Calculated properties

| Compound | Symmetry | Case | experimental value | Method | Remark | Result |
|---|---|---|---|---|---|---|
| Al9Cu3Mg | C2/m, monoclinic | - | - | DFT (r2SCAN) | - | interband ε2 at 0.5 eV 194; interband ε2 at 0.75 eV 134; interband ε2 at 1 eV 90; interband ε2 at 1.25 eV 68; interband ε2 at 1.5 eV 51; interband ε2 at 2 eV 33 |
| Cu3K4CsF12 | Im-3, cubic | - | - | DFT (r2SCAN) | - | occupation n_5p per Cs atom 5.9; Cs 5p-band center vs. EF (occupied states) -7.22 eV; occupation n_3p per K atom 6.0; K 3p-band center vs. EF (occupied states) -11.13 eV; occupation n_3d per Cu atom 8.9; Cu 3d-band center vs. EF (occupied states) -2.29 eV |
| Sn3As2Te2S4 | R-3m, rhombohedral | holes | - | r2SCAN + spin-orbit coupling | The undoped crystal's own electrons and holes change the coefficient by 10 μV/K or more up to 10¹⁸ per cm³ at 300 K, up to 10¹⁹ at 600 K and up to 10²⁰ at 900 K, and the second set's often at heavier doping and lower temperature too. Those values hang on the gap, and on giving electrons and holes the same relaxation time. r2SCAN usually makes a gap too narrow. HSE06 gives these bands a gap of 0.18 eV | thermoelectric power at 300 K and a carrier density of 1e+18 cm⁻³ 240 uV/K; thermoelectric power at 300 K and a carrier density of 1e+19 cm⁻³ 278 uV/K; thermoelectric power at 300 K and a carrier density of 1e+20 cm⁻³ 121 uV/K |
| AgCuHgGeS4 | I-4 | - | - | DFT (r2SCAN) | - | Ge c-axis RMS displacement at 298 K 0.099 Å; rms displacement of Ge perpendicular to c at 298 K 0.093 Å; S c-axis RMS displacement at 298 K 0.116 Å; rms displacement of S perpendicular to c at 298 K 0.111 Å |
| SiPO5H | C2/c, monoclinic | - | - | hybrid DFT (HSE06) | - | calculated smallest valence-to-conduction band separation at the same k-point 8.00 eV; bandgap calculated with spin–orbit coupling (SOC) 7.91 eV |
| In4AuIrSr2 | Amm2, orthorhombic | - | - | DFT (PBEsol) | without LO-TO splitting | highest phonon wavenumber at q = 0 (without LO–TO splitting) 158 cm⁻¹ |
| Sr2TaN3 | Cmc21 | - | - | hybrid DFT (HSE06) | - | electronic contribution to the dielectric constant 4.63; refractive index 2.15; optical birefringence 0.027; sub-gap reflectivity R 0.134; αel 14.8 Å³ per formula unit |
| RuAl(110)/Cu(110) stack | - | - | - | r2SCAN+rVV10 | - | separation work 3.49 J m-2; shortest distance across the interface 2.39 Å; work function difference (RuAl minus Cu) 0.317 eV |
| TiInN2 | R3m, rhombohedral | - | - | DFT (r2SCAN) | - | formation enthalpy -1.0 eV/atom |
| CuPd2Sc | I4/mmm, tetragonal | - | - | DFT (r2SCAN) | - | ρ_calc 8.801 g/cm³; average nearest-neighbour interatomic distance 2.737 Å; lattice parameter along the a axis 4.067 Å; unit-cell edge length c 7.330 Å; average nearest-neighbor distance at the 12-coordinate Sc site 2.784 Å |
| MgGeN2 | Cm | - | - | DFT (r2SCAN) | - | volume per atom 12 Å³ per atom |
| CaGe2O5 | Pbam | - | - | DFT (r2SCAN) | - | O rms vibrational amplitude per axis at 0 K 5.1 pm; O rms vibrational amplitude per axis at 300 K 7.0 pm; Ca rms vibrational amplitude per axis at 0 K 4.4 pm; Ca rms vibrational amplitude per axis at 300 K 6.9 pm; Ge rms vibrational amplitude per axis at 0 K 3.2 pm; Ge rms vibrational amplitude per axis at 300 K 5.4 pm |
| AlGaScLa | F-43m, cubic | - | - | DFT (r2SCAN) | - | lanthanum 5d density of states at the Fermi energy per eV per lanthanum atom 0.35; lanthanum 4f density of states at the Fermi energy per eV per lanthanum atom 0.10; scandium 3d density of states at the Fermi energy per eV per scandium atom 0.56; gallium 4s density of states at the Fermi energy per eV per gallium atom 0.062; gallium 4p density of states at the Fermi energy per eV per gallium atom 0.18; aluminum 3p density of states at the Fermi energy per eV per aluminum atom 0.24 |
| YLiCs2Br6 | R-3m, rhombohedral | - | YLiCs2Br6 (Fm-3m): band gap 5.7 eV | hybrid DFT (HSE06) | - | calculated bandgap energy 5.3 eV |
| Zn2Cu3Mg(10-10) | P63/mmc, hexagonal | 7.2 Å thick | - | r2SCAN+D4 | - | work function 4.4 eV |
| Rh3Ba5N3 | P-62m, hexagonal | - | - | DFT (r2SCAN) | - | volume per atom 24 Å³ per atom |
| YbAuAl | Pnma | - | - | DFT (r2SCAN) | - | R at λ = 450 nm 57 %; R at λ = 550 nm 56 %; R at λ = 633 nm 58 %; R at λ = 650 nm 58 % |
| orthorhombic SiSe2 | - | at a temperature of 300 K | - | r2SCAN+rVV10 | - | median phonon group velocity (heat-carrying modes, minimum-κ direction) 1.1 km s⁻¹; τ_median of heat carriers along the axis of smallest κ 7.9 ps |
| G-La2Si2O7 | - | - | La2Si2O7 (phase not stated): refractive index 1.752 (at 589 nm, least principal value) | hybrid DFT (HSE06) | - | electronic contribution to the dielectric constant 3.08; refractive index 1.75; optical birefringence 0.006; sub-gap reflectivity R 0.075; αel 15.4 Å³ per formula unit |
| Ba6O5F | C2/m, monoclinic | at a temperature of 300 K | - | DFT (r2SCAN) | - | median mean free path of heat-carrying phonons 51 nm; median vg of heat-carrying phonons 2.1 km s⁻¹; median relaxation time τ of the heat carriers 20 ps |
| BS | P63/mmc | - | - | optB86b-vdW | - | interlayer sliding barrier 1.39 meV/Å²; interlayer sliding barrier (at the harder gap if there are two) 1.39 meV/Å² |
| Ga4InP5 | Imm2, orthorhombic | - | - | PET-MAD-S 1.6+D3(BJ) (machine-learned potential) | - | volume per atom 21 Å³ per atom |
| 2H-MoSe2 | - | holes | - | r2SCAN + spin-orbit coupling | The undoped crystal's own electrons and holes change the coefficient by 10 μV/K or more up to 10¹⁸ per cm³ at 900 K, and the second set's often at heavier doping and lower temperature too. Those values hang on the gap, and on giving electrons and holes the same relaxation time. r2SCAN usually makes a gap too narrow. HSE06 gives these bands a gap of 1.37 eV | thermoelectric power at 900 K and a carrier density of 1e+18 cm⁻³ 418 uV/K; thermoelectric power at 900 K and a carrier density of 1e+19 cm⁻³ 444 uV/K; thermoelectric power at 900 K and a carrier density of 1e+20 cm⁻³ 257 uV/K; thermoelectric power at 900 K and a carrier density of 1e+21 cm⁻³ 119 uV/K |
| PdNiAgF6 | P42nm, tetragonal | - | - | r2SCAN+U | - | magnetic moment at the Ag site 0.43 Bohr magnetons; magnetic moment at the Ni site 1.73 Bohr magnetons; magnetic moment at the Pd site -1.17 Bohr magnetons |